T2-MgAl2C2, (11-20) in-plane biaxial strain of +0.8%
functional: PET-OMat-S (machine-learned potential)
energy relative to the unstrained cell: 1.168 meV/atom
mean in-plane stress, positive in tension: 2.157 GPa

BN (space group P-6m2, No. 187), two-dimensional structure, 2L
functional: r2SCAN+rVV10
cleavage energy: 0.40 J/m²

Li2Ag2Bi2NiO8 (space group P2/m, No. 10)
functional: r2SCAN+U
density: 6.10 g/cm³
energy above competing phases: 56 meV/atom

Lu-Y-Au compound LuYAu2 (space group Fm-3m, No. 225), wavelength: 633, thickness: 10
functional: PBEsol, for the best-conducting or the mean polarisation
remark: above a zero of ε1 at 2.37 eV that is too damped to count
energy of the lowest plasmon for the best-conducting or the mean polarisation: 11.04 eV